Computed values

With DFT (r2SCAN), we obtain for Ca3Pt2 (space group R-3) an occupation n_5d per Pt atom of 9.5 and a band center ε_5d − EF of occupied Pt states of -2.86 eV. Calculations on electrons in wurtzite ZnO (space group P63mc) with r2SCAN with spin–orbit coupling yield a highest power factor normalised by the relaxation time at 300 K of 1.8 ×10¹⁰ W/(m K² s), a highest power factor normalised by the relaxation time at 600 K of 4.9 ×10¹⁰ W/(m K² s) and a highest power factor normalised by the relaxation time at 900 K of 8.9 ×10¹⁰ W/(m K² s). With r2SCAN+rVV10 shifted to the HSE06 gap, we obtain for HgICl2 (space group P-1) an optical dielectric constant of 15.8, a Δn (long-wavelength limit) of 4.632, a birefringence at 589 nm of 2.058, a direct-transition absorption onset at α = 1 × 10⁴ cm⁻¹ of 0.70 eV and a theoretical absorption threshold measured from the band-gap energy of 0.03 eV. With DFT (r2SCAN), we obtain for MgNi5Al4 (space group P4/mmm) (remark: metallic, and in good metals electrons carry most of the heat) a Pugh's ductility index (B/G) of 2.20, a compressional wave velocity of 6.42 km s⁻¹, a shear-wave speed cs of 3.42 km s⁻¹, an average elastic wave velocity vm of 3.82 km s⁻¹, a Debye temperature (ΘD) of 495 K and a theoretical minimum κL of 1.4 W m-1 K-1. With DFT (r2SCAN), we obtain for a (010)-oriented LiAlSi3C4 surface (space group Pmn2_1) a surface energy γ of 1.44 J/m². Calculations on BaMn2AsP (space group I4mm) (T = 300 K) with DFT (r2SCAN) yield a cutoff frequency for 50% of the phonon heat transport of 60 cm^-1 and a cutoff frequency for 90% of the phonon heat transport of 151 cm^-1. Calculations on ScPt2Ga (space group P4/mmm) with DFT-PBEsol yield a V/N of 16.0 Å3/atom. Calculations on Ba2LaCrO6 (space group C2/m) with r2SCAN+U shifted to the HSE06 gap yield a theoretical absorption threshold measured from the band-gap energy of 0.06 eV, a direct-transition absorption onset at α = 10 × 10⁴ cm⁻¹ of 2.27 eV, a direct absorption coefficient at 589 nm of 1.8 per μm and a maximum theoretical PV efficiency for a 0.5-micrometer-thick absorber (direct absorption only) of 24.2 %. With DFT (r2SCAN), we obtain for PdCuAg (space group C2/m) an ε′(633 nm) of -8.8 and an imaginary permittivity ε″ at 633 nm of 14. Calculations on TlRe3S4Cl2 (space group P-1) with r2SCAN+rVV10 yield an electron effective mass along a of 1.2 m0 and a conduction-band effective mass at 22° to the b direction of 21 m0. With hybrid DFT (HSE06), we obtain for a nearest-neighbor As_C–Be_C pair in C (space group Fd-3m) a net spin moment at charge +1 of 0 μ_B, a net spin moment at charge 0 of 1 μ_B and a net spin moment at charge -1 of 0 μ_B. Calculations on RaCuAmS3 (space group Cmcm) with DFT (r2SCAN) yield a ΔHf of -1.75 eV atom⁻¹. With DFT (r2SCAN), we obtain for Tm2O2S (space group P-3m1) an average atomic basin volume of thulium from Bader analysis of 12.8 Å³, an average atomic basin volume of oxygen from Bader analysis of 13.4 Å³ and an average atomic basin volume of sulfur from Bader analysis of 25.2 Å³. Calculations on PbUNbO6 (space group P-31c) with r2SCAN+U yield a theoretical band-gap energy of 2.00 eV. Calculations on a (110)-oriented HgSnBi2 surface (space group Fm-3m) (10.8 Å slab) with HISS+SOC yield a theoretical band-gap energy of 0.00 eV. With DFT-PBEsol, we obtain for Sn2Nb2O7 (space group C2/m) a minimum optical phonon frequency ω_min at the Γ point (imaginary modes negative) of 36.60 cm^-1. Calculations on Hg2CdO2(SO4) (space group P-1) with DFT (r2SCAN) yield a bulk modulus B of 64 GPa. Calculations on ZrO2(210) (polar orthorhombic hafnia type) covered by Re(0001) with r2SCAN+rVV10 (remark: this method failed a lab check: a work of adhesion's change between two substrates) yield a work of separation of 1.81 J/m², a work of adhesion (lesser of the work of separation and twice the metal surface energy) of 1.81 J/m² and a contact angle (CA) of 116 deg. Calculations on CuAu-I-type Ga2SbAs with r2SCAN with spin–orbit coupling (remark: The undoped crystal's own electrons and holes change the coefficient by 10 μV/K or more up to 10¹⁹ per cm³ at 600 K and up to 10¹⁹ at 900 K, and the second set's often at heavier doping and lower temperature too. Those values, of which some even have their sign reversed, hang on the gap, and on giving electrons and holes the same relaxation time. r2SCAN usually makes a gap too narrow. HSE06 gives these bands a gap of 0.47 eV) yield an a-axis electrical conductivity per relaxation time σ/τ of the undoped material at 300 K of 0.031 ×10¹⁸ per Ω m s, an a-axis electrical conductivity per relaxation time σ/τ of the undoped material at 600 K of 0.38 ×10¹⁸ per Ω m s, an a-axis electrical conductivity per relaxation time σ/τ of the undoped material at 900 K of 1.4 ×10¹⁸ per Ω m s, an intrinsic electrical conductivity in the c direction divided by the relaxation time at 300 K of 0.027 ×10¹⁸ per Ω m s, an intrinsic electrical conductivity in the c direction divided by the relaxation time at 600 K of 0.35 ×10¹⁸ per Ω m s and an intrinsic electrical conductivity in the c direction divided by the relaxation time at 900 K of 1.3 ×10¹⁸ per Ω m s. With r2SCAN+U, we obtain for NiPdF6 (space group R-3) a Pugh's ductility index (B/G) of 1.42, a compressional wave velocity of 4.43 km s⁻¹, a shear-wave speed cs of 2.67 km s⁻¹, an average elastic wave velocity vm of 2.95 km s⁻¹, a Debye temperature (ΘD) of 387 K and a theoretical minimum κL of 1.1 W m-1 K-1. With r2SCAN+U, we obtain for BaVSi2O7 (space group Cmcm) (T = 600 K) a median vg of heat-carrying phonons along the κ_max direction of 2.7 km s⁻¹ and a median phonon lifetime (heat-carrying modes, κ_max direction) of 3.5 ps. Calculations on SrCa3Pd (space group Pmn2_1) with r2SCAN+rVV10 yield a Sr 4d contribution to N(EF) in states per eV per Sr atom of 0.76, a Ca 3d contribution to N(EF) in states per eV per Ca atom of 0.42 and a Pd 4d contribution to N(EF) in states per eV per Pd atom of 0.031. With DFT (r2SCAN), we obtain for Be2SiC2 (space group P-4m2) a ΔHf of -0.05 eV atom⁻¹. With r2SCAN+U, we obtain for KNa2PuI6 (space group R3) an E_hull of 19 meV per atom and a density of 4.23 g cm⁻³.